First-principles data

formula & space group & functional & result \\
\hline
Fe$_{3}$O$_{2}$F$_{4}$ & #65 & r2SCAN+U & volume of the unit cell 404.6 Å³; number of atoms in the cell 36 \\
Zn$_{2}$H$_{4}$C(CO$_{3}$)$_{2}$ & #8 & r²SCAN & unit cell volume (Z = 2) 321.0 Å³ \\
BaTi$_{3}$O$_{6}$ & #123 & MACE-MPA-0 (machine-learned potential) & unit cell volume (Z = 1) 123.2 Å³ \\
Sr2RuTiO6 & P4/mmm & MACE-MPA-0 (machine-learned potential) & volume of the conventional unit cell 124.5 Å³; number of formula units Z 1 \\
Ag$_{2}$CdSiS$_{3}$Te & #1 & r²SCAN & volume of the unit cell 194.9 Å³; number of atoms in the cell 8; volume per atom 24.36 Å³ \\
LaNiMnGe$_{2}$ & #22 & r²SCAN & unit-cell volume 368.1 Å³; number of atoms in the cell 20; volume per atom 18.40 Å³ \\
MgYHgTl & #216 & PBEsol & volume of the conventional unit cell 372.6 Å³; number of formula units Z 4 \\
Mg2Hg2STe3 & Pmm2 & r2SCAN-L & conventional cell volume 255.1 Å³; number of formula units Z 1 \\
rock-salt CdS & Fm-3m & LDA & cell volume 153.8 Å³; number of atoms in the cell 8 \\
Ba$_{17}$SrCr$_{12}$S$_{36}$ & #5 & HSE06 & unit cell volume 3119 Å³; number of formula units Z 2 \\
LaAuZn2Sn & Imm2 & PET-OMat-S (machine-learned potential) & cell volume V (Z = 2) 223.7 Å³; volume per atom 22.37 Å³ \\
HfTiGe$_{2}$Si$_{2}$ & #22 & PBEsol & volume of the unit cell 376.4 Å³; number of formula units Z 4; volume per atom 15.68 Å³ \\